DFT results

V4CH3 (space group R-3m) was studied in r2SCAN, where its avg. Bader charge (V) equals 0.97 e, its avg. Bader charge (C) equals -1.77 e and its avg. Bader charge (H) equals -0.70 e.